First-principles data

r2SCAN+rVV10 run on CuAuBr2Cl2 [C2/c, No. 15] finished: E_exf = 11.3 meV/Å^2, exfoliation energy E_exf = 50 meV/atom, exfoliation energy from a more stable stacking = 15.6 meV/Å^2
r2SCAN+U+rVV10 run on FePtBr6 [C2/c, No. 15] finished: E_exf = 14.7 meV/Å^2, exfoliation energy E_exf = 66 meV/atom, ionisation energy of the monolayer = 6.76 eV, electron affinity EEA of the free-standing monolayer = 5.18 eV
r2SCAN+rVV10 run on GdB [R-3m, No. 166] finished: E_exf = 113.62 meV/Å^2